Computed values

* AlSn2NbO6 in R3: HSE06 with spin-orbit coupling where it matters, at 300 K m*_DOS,h (HSE06) 0.50 m0
* silver zinc gallium sulfide (AgZnGaS3) in Cm: HSE06 with spin-orbit coupling where it matters, at 300 K m*_DOS,h (HSE06) 2.27 m0